Simulation summary

romarchite (SnO), neutral missing tin atom, Sn-rich conditions | r²SCAN+rVV10 | formation enthalpy: 1.65 eV
Zr₄BN (Imma, orthorhombic), neutral missing boron atom, B-rich conditions | DFT-r2SCAN | formation enthalpy: 2.35 eV
In₅SnSb₃Te (P1, triclinic), neutral missing indium atom, In-rich conditions | DFT-r2SCAN | formation enthalpy: 2.25 eV
Z phase (NbCrN), neutral missing nitrogen atom, 24-atom host supercell, chemical potentials taken from the elemental phases | PET-MAD-S 1.6 (machine-learned potential) | formation enthalpy: 2.83 eV
Ni₉MnO₁₀ (C2/m, monoclinic), neutral missing nickel atom, Ni-rich conditions | r²SCAN+U | formation enthalpy: 1.51 eV
Ca₄Sb₂S (I-42d, tetragonal), neutral missing antimony atom, 28-atom host supercell, chemical potentials taken from the elemental phases | DFT-PBEsol | formation enthalpy: 3.49 eV
RbHS (R3m), neutral Rb interstitial, 36-atom cell, from the pure elements | DFT-HSE06 (remark: doubtful: it includes the strain energy of another functional's geometry) | formation enthalpy: 2.15 eV
Zr₂PtGa₃ (P6₃/mmc, hexagonal), neutral missing zirconium atom, 36-atom host supercell, chemical potentials taken from the elemental phases | PET-OMat-S (machine-learned potential) | formation enthalpy: 2.02 eV
Ba2Bi2O5 (P21/c), neutral Bi vacancy, Bi-rich | DFT-r2SCAN | formation enthalpy: 4.63 eV
BaFe₂As₂ (I4/mmm, tetragonal), neutral missing iron atom, Fe-rich conditions | DFT-r2SCAN | formation enthalpy: 0.76 eV
Zr₄CuC₂N (R-3m, rhombohedral), neutral antisite carbon on the nitrogen sublattice, 32-atom host supercell, chemical potentials taken from the elemental phases | PET-OMat-S (machine-learned potential) | formation enthalpy: 1.84 eV
LuCo₃B₂ (P6/mmm, hexagonal), neutral missing cobalt atom, 36-atom host supercell, chemical potentials taken from the elemental phases | r²SCAN+rVV10 | formation enthalpy: 2.36 eV
BaSn₂F₅I (Pmma, orthorhombic), neutral missing iodine atom, 36-atom host supercell, chemical potentials taken from the elemental phases | r²SCAN+rVV10 | formation enthalpy: 3.61 eV
Ba₂Pd₃Ga₄Sn (C222, orthorhombic), neutral missing palladium atom (5-fold site), 30-atom host supercell, chemical potentials taken from the elemental phases | MACE-MPA-0 (machine-learned potential) | formation enthalpy: 1.72 eV
Hg₃Zn₂SeTe₄ (Imm2, orthorhombic), neutral missing mercury atom (site 2 of 3), 30-atom host supercell, chemical potentials taken from the elemental phases | r²SCAN+D3(BJ) | formation enthalpy: 1.67 eV
Sn₄Ge₄SeTe₇ (P1, triclinic), neutral antisite selenium on the germanium sublattice (site 1 of 4), 32-atom host supercell, chemical potentials taken from the elemental phases | WC (remark: doubtful: it includes the strain energy of another functional's geometry) | formation enthalpy: 1.05 eV